Compound	Symmetry	System	Functional	Remark	Result
orthorhombic strontium yttrium oxide (SrY2O4)	#63	Na_Sr, 16.7% Na	PBEsol	-	net spin moment of the cell 0.976 μB; largest spin moment on one atom 0.091 μB
Sr3HfGe2O9	P-3m1	P substituting for O (next to 1 Ge and 1 Hf), 1 in 27	r2SCAN+D3(BJ)	-	net spin moment of the cell 1 μB; largest spin moment on one atom 0.378 μB
Fr2LuAgBr6	Fm-3m	neutral H interstitial, 30-atom cell	PBEsol	-	net spin moment of the cell 1 μB; largest spin moment on one atom 0.745 μB
rhombohedral La2CoCrO6	#148	V_Cr^0, 40-atom cell	PBEsol	-	net spin moment of the cell 6 μB; largest spin moment on one atom 1.891 μB
monoclinic Ca2TeO5	#15	V_Te^0, 32-atom cell	PBEsol	-	net spin moment of the cell 2 μB; largest spin moment on one atom 0.496 μB
palladium(II) chloride (PdCl2)	-	V_Pd^0 in a sheet, 36-atom cell	r²SCAN	-	net spin moment of the cell 2 μB; largest spin moment on one atom 0.474 μB
monoclinic Ga4Al2N5P	#8	V_Ga^0 (site 3 of 4), 36-atom cell	LDA	doubtful	net spin moment of the cell 1.005 μB
rhombohedral In2Al2BAs5	#160	Hf_In (site 2 of 2), 1 in 8	PBE0	doubtful	net spin moment of the cell 0.500 μB; largest spin moment on one atom 0.217 μB
elpasolite-type K2LiFeF6	-	Cl_F, 1 in 24	PBEsol+U	-	net spin moment of the cell 20 μB; largest spin moment on one atom 4.271 μB
triclinic RbMnI3	#2	Te_I (4-fold site), 1 in 18	TASK	-	net spin moment of the cell 1 μB; largest spin moment on one atom 4.467 μB
SrHfO3	R-3c	Nb substituting for Hf, 1 in 6	r2SCAN+D3(BJ)	-	net spin moment of the cell 1 μB; largest spin moment on one atom 0.515 μB
wolframite-type InVO4	P2/c	Zn substituting for In, 1 in 4	TM	-	net spin moment of the cell 1.001 μB; largest spin moment on one atom 0.128 μB